First-principles data

B2 LaIn / r2SCAN / density of states within about 0.2 eV of the Fermi level: 0.463 states/eV per atom / mean Fermi velocity: 4.123 10⁵ m/s